Computed values

Calculations on Fe incorporated on the La sublattice (FeLa) in SrLaAgSe<sub>2</sub>S [Cmcm, orthorhombic] with r2SCAN+rVV10 with HSE06 band edges yield a zero-phonon line for hole capture in charge state -1 of 1.17 eV, a reorganization energy for hole capture by the q = -1 defect of 0.39 eV, a mean phonon energy of the q → q + 1 hole-capture transition with q = -1 of 18 meV, a lower limit of the Huang-Rhys parameter for hole capture at q = -1 of 22.5, a classical barrier ΔE<sub>b</sub> for non-radiative hole capture in the -1 charge state of 0.38 eV and a luminescence peak if a centre of charge -1 captures a hole radiatively of 0.78 eV. Calculations on vanadium incorporated on the Al sublattice in Al<sub>7</sub>BN<sub>8</sub> [Cm, monoclinic] (at (0.34, 0.24, 0.17) on the 4b Wyckoff position) with hybrid DFT (HSE06) yield a ZPL (e⁻ capture at q = +1) of 2.85 eV, a lattice relaxation energy for electron capture by the +1 charge state of 0.87 eV, a mean energy of the phonons coupled to electron capture by a center of charge +1 of 94 meV, a Huang–Rhys factor S (lower bound, electron capture, q = +1) of 9.2, a classical CC-diagram barrier to nonradiative electron trapping by a defect of charge +1 of 1.13 eV and an emission peak energy for radiative electron capture in charge state +1 of 1.98 eV. With r2SCAN with HSE06 band edges, we obtain for a vacancy on the O sublattice (VO) in SrWON<sub>2</sub> [P1, triclinic] (position 1a, x/a = 0.49, y/b = 0.0, z/c = 0.04) (remark: further charges may be stable) a zero-phonon line for hole capture in charge state 0 of 1.08 eV, a reorganization energy for hole capture by the q = 0 defect of 0.18 eV, a luminescence peak if a centre of charge 0 captures a hole radiatively of 0.90 eV and a PL FWHM (300 K, hole capture, initial charge 0) of 0.23 eV. Calculations on O vacancy in Sb3O4F [P21/c] (site 4e at 0.38 0.17 0.53) with r2SCAN with HSE06 band edges (remark: further charges may be stable) yield a ZPL (e⁻ capture at q = +2) of 2.19 eV, a lattice relaxation energy for electron capture by the +2 charge state of 1.47 eV, a mean energy of the phonons coupled to electron capture by a center of charge +2 of 22 meV, a Huang–Rhys factor S (lower bound, electron capture, q = +2) of 65.2, a classical CC-diagram barrier to nonradiative electron trapping by a defect of charge +2 of 0.09 eV and an emission peak energy for radiative electron capture in charge state +2 of 0.72 eV.